DFT results

According to r²SCAN, PuBiCeO2 (I4mm) has an unsigned on-site spin magnetic moment (Ce, w/ SOC) of 0.76 Bohr magnetons, an unsigned on-site spin magnetic moment (Pu, w/ SOC) of 4.09 Bohr magnetons and a spin contribution to the total magnetic moment with SOC of 5.47 μB per formula unit.
According to r2SCAN+rVV10, orthorhombic Pd3B (010) grown on orthorhombic Sr2Sn (100) has a minimum interfacial distance of 2.78 Å and an interfacial dipole shift of 2.23 eV.
According to PBE0, Zr4Sr23LiO32 (Cm) (remark: the magnetic order is undecided) has a maximum atomic magnetic moment μ_max of 0.34 Bohr magnetons and a magnetization of 0.01 T.
According to r²SCAN, ZnSrPF (P4/nmm) (temp. 300 K) has a force from third-order IFCs as % of that from second-order IFCs at classical thermal displacements of 21, a 4ph percentage of the scattering rate of heat-carrying modes of 8 and an off-diagonal contribution to lattice thermal conductivity in percent of 3.
At the r²SCAN level, ZnRh2Mg3Y3 (P-62m) shows a bulk modulus B_0 of 75 GPa.
At the GGA-PBEsol level, RuFeSrO6 (P-31m) (remark: doubtful: the run may have ended in a false, metastable or unconverged electronic or spin state) shows a net magnetization of 0.31 Bohr magnetons per atom.
According to r2SCAN+U, TaFeCa2O6 (P21/c) (temp. 300 K) has a lattice contribution to the thermal conductivity along a within one grain of size 100 nm of 3.9 W/(m·K), a b-axis κ_ph within one 100 nm crystallite of 3.6 W/(m·K) and a c-axis lattice thermal conductivity of a single 100 nm grain of 3.8 W/(m·K).
According to r2SCAN+rVV10, BiNa2K4As (P-6m2) has an enthalpy of formation of -0.51 eV per atom.
According to HSE, Te on I's site in La2GeI2 (R-3m) has an ε(0/1−) − E_v of 0.05 eV and an E_c − ε(0/1−) of 0.65 eV.
According to PBEsol with spin–orbit coupling, B2 AuMg (Pm-3m) has a ⟨v_F²⟩^(1/2) of 1.31 ×10⁶ m/s, a ħω_ln of 7.3 meV, an α²F(ω)/ω-weighted RMS phonon energy of 13 meV, an EPC constant λ × second moment of the phonon energy ⟨ω²⟩ of 69 meV², a phonon energy ħω where cumulative λ(ω) reaches λ/2 of 6.5 meV and a ħω_max of 34 meV.
At the r2SCAN+rVV10 level, ordered FeSe0.5S0.5 (P4mm) (temp. 600 K) shows a force from third-order IFCs as % of that from second-order IFCs at classical thermal displacements of 30, a 4ph percentage of the scattering rate of heat-carrying modes of 45 and an off-diagonal contribution to lattice thermal conductivity in percent of 4.
At the r2SCAN+rVV10 level, PbSr4Te5 (I4/mmm) shows an E_above_hull of 7 meV per atom, a cohesive energy per atom of 4.06 eV per atom, a theoretical density of 5.44 g/cc and a spin-orbit-corrected formation energy per atom of -1.697 eV per atom.
At the r²SCAN level, K5Co8S10 (P1) shows a bulk modulus B_0 of 35 GPa.
At the r2SCAN+rVV10 level, Cs3Sr2Cl7 (I4/mmm) shows an effective hole mass parallel to the ab plane of 8.2 m_0 and a hole effective mass along c of 7.9 m_0.
According to r²SCAN, MgCu6La4S10 (P-1) has an atomic volume of 19.4 Å³ per atom.
According to r²SCAN, ordered BeSiAs1.5P0.5 (C2) has a phonon frequency ω of the mode with the highest Raman intensity of 254 cm⁻¹, an area percentage of the strongest Raman peak of 16, a Raman efficiency of the strongest peak of 1200 ×10⁻⁹ per cm per sr, a total Raman scattering efficiency of 7100 ×10⁻⁹ per cm per sr and a mean optical dielectric constant of 9.41.